Task: estimate the r2SCAN+rVV10 result for CsCuPuTe3 (space group Cmcm).
Answer: field gradient Vzz (Cs) 3.93 ×10²¹ V/m², field gradient's asymmetry (Cs) 0.76, quadrupole coupling size (Cs) 0.326 MHz, highest NQR line (Cs) 0.065 MHz, field gradient Vzz (Cu) 0.146 ×10²¹ V/m² and field gradient's asymmetry (Cu) 0.37

Task: estimate the r2SCAN result for Ti3PtN (space group I4/mcm).
Answer: field gradient Vzz (N) 0.09 ×10²¹ V/m², field gradient's asymmetry (N) 0.00, quadrupole coupling size (N) 0.046 MHz and highest NQR line (N) 0.034 MHz

Q: What does r2SCAN+rVV10 give for C6H6AgClO4 (space group Cmcm)?
A: The field gradient Vzz (Ag) is -6.51 ×10²¹ V/m², the field gradient's asymmetry (Ag) is 0.61, the field gradient Vzz (Cl) is -0.22 ×10²¹ V/m², the field gradient's asymmetry (Cl) is 0.98, the quadrupole coupling size (Cl) is 0.431 MHz and the highest NQR line (Cl) is 0.248 MHz.

Q: What does r2SCAN give for HfMoP (space group P-62m)?
A: The field gradient Vzz (Hf) is 13.2 ×10²¹ V/m², the field gradient's asymmetry (Hf) is 0.79, the quadrupole coupling size (Hf) is 1079 MHz, the highest NQR line (Hf) is 216 MHz, the field gradient Vzz (Mo) is 4.05 ×10²¹ V/m² and the field gradient's asymmetry (Mo) is 0.33.

Task: estimate the r2SCAN+U result for CaMg14FeO16 (space group P4/mmm).
Answer: field gradient Vzz (Ca) -4.23 ×10²¹ V/m², field gradient's asymmetry (Ca) 0.00, quadrupole coupling size (Ca) 4.17 MHz, highest NQR line (Ca) 0.894 MHz, field gradient Vzz (Fe) 20.1 ×10²¹ V/m² and field gradient's asymmetry (Fe) 0.00

Q: What does r2SCAN give for NaBa3PaO6 (space group R-3c)?
A: The field gradient Vzz (Na) is -0.70 ×10²¹ V/m², the field gradient's asymmetry (Na) is 0.00, the quadrupole coupling size (Na) is 1.75 MHz, the highest NQR line (Na) is 0.874 MHz, the field gradient Vzz (Ba) is -7.15 ×10²¹ V/m² and the field gradient's asymmetry (Ba) is 0.09.

Task: estimate the r2SCAN result for Cd4Be3Si3O12S (space group P-43n).
Answer: field gradient Vzz (Si) 0.32 ×10²¹ V/m², field gradient's asymmetry (Si) 0.00, field gradient Vzz (O) -5.20 ×10²¹ V/m², field gradient's asymmetry (O) 0.74, quadrupole coupling size (O) 3.22 MHz and highest NQR line (O) 0.889 MHz

Task: estimate the r2SCAN result for CrCoPt2 (space group I4/mmm).
Answer: field gradient Vzz (Cr) 3.76 ×10²¹ V/m², field gradient's asymmetry (Cr) 0.41, quadrupole coupling size (Cr) 13.6 MHz, highest NQR line (Cr) 7.01 MHz and field gradient Vzz (Co) 4.28 ×10²¹ V/m²